Q: What does r2SCAN+rVV10 give for La4IrPTe2 (space group P2/m)?
A: The Vzz(P) is -1.85 ×10²¹ V/m² and the asymmetry parameter of the electric field gradient at P is 0.33.

Task: estimate the r2SCAN result for monoclinic Pd8AlP2 (space group C2/m).
Answer: Vzz(Al) 1.25 ×10²¹ V/m², asymmetry parameter of the electric field gradient at Al 0.65, modulus of the aluminum nuclear quadrupole coupling e²Qq/h 4.43 MHz, highest NQR transition frequency for Al 1.24 MHz, Vzz(P) -1.28 ×10²¹ V/m² and asymmetry parameter of the electric field gradient at P 0.51